Computed values

[r²SCAN+rVV10] ScSeCl [P4₂/mmc, No. 131]: ΔE(VB1–VB2) = 0.00 eV
[r²SCAN] antimony trisulfate [R3̄c, No. 167]: ΔE(VB1–VB2) = 0.67 eV
[r²SCAN+rVV10] C₂H₇BaO₈P [P2₁/c, No. 14]: ΔE(VB1–VB2) = 0.00 eV
[r²SCAN] LaCuTeS [P21/c]: ΔE(VB1–VB2) = 0.00 eV
[r²SCAN] Zr₃In₂OF₁₂ [R3̄m, No. 166]: ΔE(VB1–VB2) = 0.48 eV
[r²SCAN] RbCO₂N₅ [Cc, No. 9]: ΔE(VB1–VB2) = 0.00 eV
[r²SCAN+rVV10] Cu₂TlAsBr₆ [R3̄, No. 148]: ΔE(VB1–VB2) = 0.00 eV
[r²SCAN] Sr₂CdB₂O₆ [C2/m, No. 12]: ΔE(VB1–VB2) = 0.09 eV
[r²SCAN] K₂La₂O₇B₂ [P2₁/c, No. 14]: ΔE(VB1–VB2) = 0.00 eV
[r²SCAN+rVV10] YTl₂P₂S₇ [C2/c, No. 15]: ΔE(VB1–VB2) = 0.00 eV
[r²SCAN+rVV10] MoNaRbS₄ [P2₁/m, No. 11]: ΔE(VB1–VB2) = 0.02 eV
[r²SCAN+rVV10] ZnFr₂S₂ [Ibam, No. 72]: ΔE(VB1–VB2) = 0.01 eV
[r²SCAN+rVV10] barium tetrathiophosphate [R3̄m, No. 166]: ΔE(VB1–VB2) = 0.00 eV
[r²SCAN+rVV10] PdPt3S8 [R-3m]: ΔE(VB1–VB2) = 0.23 eV
[r²SCAN] vlasovite (ZrNa₂Si₄O₁₁) [C2/c, No. 15]: ΔE(VB1–VB2) = 0.02 eV
[r²SCAN] SrZrO3 [P4mm]: ΔE(VB1–VB2) = 0.00 eV
[r²SCAN+rVV10] HfLa₃Tl₃S₈ [R3̄m, No. 166]: ΔE(VB1–VB2) = 0.29 eV